Simulation summary

At the r2SCAN meta-GGA level, BaGa2Zn3 (space group C2/m) shows a 5p orbital population per Ba atom (occupied states) of 5.9, an occupied Ba 5p band centre relative to EF of -13.68 eV, a 3d orbital population per Zn atom (occupied states) of 10, an occupied Zn 3d band centre relative to EF of -7.55 eV, a 4s orbital population per Ga atom (occupied states) of 1.6 and an occupied Ga 4s band centre relative to EF of -6.17 eV. At the r2SCAN meta-GGA level, Cs3MgZn2F9 (space group P-3m1) shows a r²SCAN bandgap excluding SOC of 5.63 eV. According to r²SCAN+rVV10 with HSE06 band edges, a monoclinic PbTi3O7(001)/cubic BP(111)B junction has a valence band discontinuity ΔEv (positive if higher in PbTi3O7) of -2.05 eV and a conduction band discontinuity ΔEc (positive if higher in PbTi3O7) of -0.71 eV. According to r²SCAN+U, O16P5V2 (space group P2/c) has a stiffness coefficient c46 of 5.3 GPa. At the r2SCAN meta-GGA level, CaFe2Ga9 (space group P6/mmm) shows a shear modulus μ of 47.8 GPa, a Young's modulus of elasticity of 120 GPa, a ν of 0.26, a mass density of 6.42 g/cm3, a bulk modulus (K) of 79.4 GPa and an A^U of 0.26. According to r2SCAN meta-GGA, CoNi2RhSc4 (space group R-3m) has a saturation magnetisation μ_0M_s of 0.15 T and a spin polarization P at the Fermi energy of -6 %. According to r2SCAN meta-GGA, Ag3Y3Zn8 (space group Immm) has a shear modulus μ of 36.3 GPa, a Young's modulus of elasticity of 95.5 GPa, a ν of 0.32, a mass density of 7.25 g/cm3, a bulk modulus (K) of 86.8 GPa and an A^U of 0.59. At the r2SCAN meta-GGA level, AsBaMn2P (space group I4mm) shows a bulk modulus B0 of 52 GPa. At the r²SCAN+U+rVV10 level, Cl2FeH2 (space group Cccm) shows a Vzz(Cl) of 8.29 ×10²¹ V/m², a Cl quadrupolar asymmetry parameter ηQ of 0.97, a magnitude of the Cl quadrupole coupling constant of 16.4 MHz and a highest-frequency Cl NQR line of 9.39 MHz. At the HSE06 with spin–orbit coupling level, holes in the valence band of CsLiSO3·2H2O (space group Cm) shows a thermopower S with 1e+18 carriers/cm³ at 600 K of 788 μV K⁻¹, a thermopower S with 1e+19 carriers/cm³ at 600 K of 590 μV K⁻¹, a thermopower S with 1e+20 carriers/cm³ at 600 K of 391 μV K⁻¹ and a thermopower S with 1e+21 carriers/cm³ at 600 K of 191 μV K⁻¹. At the r2SCAN meta-GGA level, AuGe2LaMn (space group I-4m2) shows an electronic density of states N(EF) with SO coupling of 0.35 per eV per atom. According to r2SCAN meta-GGA, Sr6CdSn(BO3)6 (space group R-3) (at 300 K) has a cubic force at classical thermal amplitudes (% of harmonic) of 14, a four-phonon share of heat-carrying phonon scattering in per cent of 9 and a percentage of lattice thermal conductivity from wave-like tunnelling of 22.